Calculated properties

Rh₅Ta₄ (I4/mmm, #139) / r2SCAN / unscreened Drude plasma energy 2.92 eV / minimum principal-axis bare plasma energy ħω_p,min 2.66 eV / α_s (opaque sample) 42 % / visible light transmittance of a 10 nm film 13 % / interband ε_2 averaged over 800–2500 nm 38
Cu₃S₂Se₂Si (C2, #5) / r2SCAN / unscreened Drude plasma energy 2.62 eV / minimum principal-axis bare plasma energy ħω_p,min 2.52 eV / ħω of the lowest plasmon 1.32 eV / extent of the optically clear region above the plasmon energy 0.00 eV / α_s (opaque sample) 71 % / visible light transmittance of a 10 nm film 87 %
AsLa₂S (P4/mmm, #123) / r²SCAN+rVV10 / unscreened Drude plasma energy 4.18 eV / ħω of the lowest plasmon 1.45 eV / extent of the optically clear region above the plasmon energy 0.09 eV / α_s (opaque sample) 60 % / visible light transmittance of a 10 nm film 63 % / spectral width of the indefinite-permittivity range 0.00 eV
Au₄BaCa₂ (Immm, #71) / r2SCAN / unscreened Drude plasma energy 3.68 eV / minimum principal-axis bare plasma energy ħω_p,min 3.17 eV / ħω of the lowest plasmon 9.24 eV / localized surface plasmon resonance quality factor −ε_1/ε_2 at 633 nm 0.24 / α_s (opaque sample) 45 % / visible light transmittance of a 10 nm film 36 %
Ba₃Ge₂Pd₄ (C2/m, #12) / r2SCAN / unscreened Drude plasma energy 3.22 eV / minimum principal-axis bare plasma energy ħω_p,min 1.23 eV / ħω of the lowest plasmon 9.93 eV / α_s (opaque sample) 47 % / visible light transmittance of a 10 nm film 38 % / spectral width of the indefinite-permittivity range 0.48 eV
As₄Mg₃Ni₄ (Immm, #71) / r2SCAN / unscreened Drude plasma energy 3.64 eV / minimum principal-axis bare plasma energy ħω_p,min 2.63 eV / ħω of the lowest plasmon 17.96 eV / α_s (opaque sample) 51 % / visible light transmittance of a 10 nm film 31 % / spectral width of the indefinite-permittivity range 0.00 eV
AlAu₃Ba₂Sn₄ (P-4m2, #115) / r2SCAN / unscreened Drude plasma energy 4.21 eV / minimum principal-axis bare plasma energy ħω_p,min 2.59 eV / ħω of the lowest plasmon 11.50 eV / α_s (opaque sample) 42 % / visible light transmittance of a 10 nm film 24 % / spectral width of the indefinite-permittivity range 0.00 eV
Ag₂Ca₃Pd (P4/mmm, #123) / r2SCAN / unscreened Drude plasma energy 5.59 eV / minimum principal-axis bare plasma energy ħω_p,min 5.37 eV / ħω of the lowest plasmon 10.34 eV / localized surface plasmon resonance quality factor −ε_1/ε_2 at 633 nm 1.4 / α_s (opaque sample) 28 % / visible light transmittance of a 10 nm film 51 %
CrFeGeMn (F-43m, #216) / r2SCAN / unscreened Drude plasma energy 3.26 eV / ħω of the lowest plasmon 19.54 eV / α_s (opaque sample) 53 % / visible light transmittance of a 10 nm film 18 % / interband ε_2 averaged over 800–2500 nm 12
Ga₆LaY (P4/mmm, #123) / r2SCAN / unscreened Drude plasma energy 6.23 eV / ħω of the lowest plasmon 13.77 eV / localized surface plasmon resonance quality factor −ε_1/ε_2 at 633 nm 0.55 / α_s (opaque sample) 27 % / visible light transmittance of a 10 nm film 14 % / spectral width of the indefinite-permittivity range 0.00 eV
ScMgIr2 (P4/mmm) / r2SCAN / unscreened Drude plasma energy 6.91 eV / minimum principal-axis bare plasma energy ħω_p,min 6.71 eV / ħω of the lowest plasmon 14.46 eV / localized surface plasmon resonance quality factor −ε_1/ε_2 at 633 nm 0.41 / α_s (opaque sample) 37 % / visible light transmittance of a 10 nm film 30 %
GaIr₂Y₂ (Immm, #71) / r2SCAN / unscreened Drude plasma energy 3.61 eV / minimum principal-axis bare plasma energy ħω_p,min 2.54 eV / ħω of the lowest plasmon 12.86 eV / localized surface plasmon resonance quality factor −ε_1/ε_2 at 633 nm 0.03 / α_s (opaque sample) 46 % / visible light transmittance of a 10 nm film 39 %
A15 PtTa₃ / r2SCAN / unscreened Drude plasma energy 3.15 eV / α_s (opaque sample) 36 % / visible light transmittance of a 10 nm film 12 % / interband ε_2 averaged over 800–2500 nm 49
Ag₄LaSn₄Y₂ (Immm, #71) / r2SCAN / unscreened Drude plasma energy 2.85 eV / minimum principal-axis bare plasma energy ħω_p,min 2.20 eV / ħω of the lowest plasmon 12.40 eV / α_s (opaque sample) 50 % / visible light transmittance of a 10 nm film 23 % / spectral width of the indefinite-permittivity range 0.00 eV
ZrFe4Ga (F-43m) / r2SCAN / unscreened Drude plasma energy 3.25 eV / ħω of the lowest plasmon 16.20 eV / α_s (opaque sample) 40 % / visible light transmittance of a 10 nm film 21 % / interband ε_2 averaged over 800–2500 nm 52
RuIr6Zn (P4/mmm) / r2SCAN / unscreened Drude plasma energy 5.67 eV / minimum principal-axis bare plasma energy ħω_p,min 4.46 eV / localized surface plasmon resonance quality factor −ε_1/ε_2 at 633 nm 0.57 / α_s (opaque sample) 25 % / visible light transmittance of a 10 nm film 8 % / spectral width of the indefinite-permittivity range 0.00 eV
Si₄Y₃Zn₂ (C2/m, #12) / r2SCAN / unscreened Drude plasma energy 3.71 eV / minimum principal-axis bare plasma energy ħω_p,min 3.23 eV / ħω of the lowest plasmon 15.36 eV / α_s (opaque sample) 46 % / visible light transmittance of a 10 nm film 21 % / spectral width of the indefinite-permittivity range 0.00 eV
AlCa₂Zn (P4/mmm, #123) / r2SCAN / unscreened Drude plasma energy 4.57 eV / minimum principal-axis bare plasma energy ħω_p,min 3.82 eV / ħω of the lowest plasmon 11.63 eV / localized surface plasmon resonance quality factor −ε_1/ε_2 at 633 nm 0.24 / α_s (opaque sample) 34 % / visible light transmittance of a 10 nm film 31 %
Sc4PdAgGa2 (R-3m) / r2SCAN / unscreened Drude plasma energy 3.53 eV / ħω of the lowest plasmon 13.10 eV / α_s (opaque sample) 49 % / visible light transmittance of a 10 nm film 36 % / spectral width of the indefinite-permittivity range 0.00 eV / interband ε_2 averaged over 800–2500 nm 19
austenitic GaMnNi₂ / r2SCAN / unscreened Drude plasma energy 6.76 eV / ħω of the lowest plasmon 15.38 eV / α_s (opaque sample) 41 % / visible light transmittance of a 10 nm film 29 % / interband ε_2 averaged over 800–2500 nm 7.8
Mg₇Rh₂Sn₂ (Immm, #71) / r2SCAN / unscreened Drude plasma energy 5.01 eV / minimum principal-axis bare plasma energy ħω_p,min 4.65 eV / ħω of the lowest plasmon 12.89 eV / localized surface plasmon resonance quality factor −ε_1/ε_2 at 633 nm 0.10 / α_s (opaque sample) 38 % / visible light transmittance of a 10 nm film 24 %
Ag₂Au₅Pd₅ (C2/m, #12) / r2SCAN / unscreened Drude plasma energy 5.75 eV / minimum principal-axis bare plasma energy ħω_p,min 5.35 eV / localized surface plasmon resonance quality factor −ε_1/ε_2 at 633 nm 0.42 / α_s (opaque sample) 36 % / visible light transmittance of a 10 nm film 29 % / spectral width of the indefinite-permittivity range 0.00 eV
ScNi6Ge6 (P6/mmm) / r2SCAN / unscreened Drude plasma energy 2.88 eV / minimum principal-axis bare plasma energy ħω_p,min 2.21 eV / ħω of the lowest plasmon 18.20 eV / α_s (opaque sample) 46 % / visible light transmittance of a 10 nm film 24 % / spectral width of the indefinite-permittivity range 0.00 eV
PPd₂Pt₂ (Ccc2, #37) / r2SCAN / unscreened Drude plasma energy 3.22 eV / minimum principal-axis bare plasma energy ħω_p,min 2.50 eV / ħω of the lowest plasmon 22.46 eV / localized surface plasmon resonance quality factor −ε_1/ε_2 at 633 nm 0.28 / α_s (opaque sample) 40 % / visible light transmittance of a 10 nm film 26 %
Ta4Mo3Mn (P4/mmm) / r2SCAN / unscreened Drude plasma energy 6.55 eV / minimum principal-axis bare plasma energy ħω_p,min 5.56 eV / ħω of the lowest plasmon 15.20 eV / α_s (opaque sample) 36 % / visible light transmittance of a 10 nm film 21 % / spectral width of the indefinite-permittivity range 0.00 eV
In₃Ni₂Y₂ (C2/m, #12) / r2SCAN / unscreened Drude plasma energy 3.78 eV / minimum principal-axis bare plasma energy ħω_p,min 3.55 eV / ħω of the lowest plasmon 12.89 eV / localized surface plasmon resonance quality factor −ε_1/ε_2 at 633 nm 0.07 / α_s (opaque sample) 42 % / visible light transmittance of a 10 nm film 27 %
LuAu4 (I4/m) / r2SCAN / unscreened Drude plasma energy 5.26 eV / localized surface plasmon resonance quality factor −ε_1/ε_2 at 633 nm 0.23 / α_s (opaque sample) 40 % / visible light transmittance of a 10 nm film 21 % / interband ε_2 averaged over 800–2500 nm 21
Mo₅Ta₃ (P2/m, #10) / r2SCAN / unscreened Drude plasma energy 6.16 eV / minimum principal-axis bare plasma energy ħω_p,min 5.78 eV / ħω of the lowest plasmon 10.91 eV / localized surface plasmon resonance quality factor −ε_1/ε_2 at 633 nm 0.06 / α_s (opaque sample) 35 % / visible light transmittance of a 10 nm film 17 %
Co₂Ga (I4/mmm, #139) / r2SCAN / unscreened Drude plasma energy 6.79 eV / ħω of the lowest plasmon 16.80 eV / localized surface plasmon resonance quality factor −ε_1/ε_2 at 633 nm 0.43 / α_s (opaque sample) 36 % / visible light transmittance of a 10 nm film 34 % / spectral width of the indefinite-permittivity range 0.00 eV
HgCd2 (I4/mmm) / r2SCAN / unscreened Drude plasma energy 8.01 eV / minimum principal-axis bare plasma energy ħω_p,min 7.95 eV / ħω of the lowest plasmon 7.38 eV / localized surface plasmon resonance quality factor −ε_1/ε_2 at 633 nm 1.1 / α_s (opaque sample) 19 % / visible light transmittance of a 10 nm film 15 %
Al₂ScY (Fm-3m, #225) / r2SCAN / unscreened Drude plasma energy 3.30 eV / ħω of the lowest plasmon 14.12 eV / α_s (opaque sample) 43 % / visible light transmittance of a 10 nm film 16 % / interband ε_2 averaged over 800–2500 nm 21
HfN₂Ti₃ (P-3m1, #164) / r2SCAN / unscreened Drude plasma energy 2.82 eV / minimum principal-axis bare plasma energy ħω_p,min 2.61 eV / ħω of the lowest plasmon 15.54 eV / α_s (opaque sample) 49 % / visible light transmittance of a 10 nm film 27 % / spectral width of the indefinite-permittivity range 0.00 eV